Simulation summary

crystal & symmetry & case & functional & maximum power factor per unit relaxation time (PF/τ) for Seebeck magnitudes ≥ 100 μV/K at 300 K [×10¹⁰ W/(m K² s)] \\
\hline
Mg2Ta2O7 & P-1 & electrons & HSE06 + spin-orbit coupling & 12 \\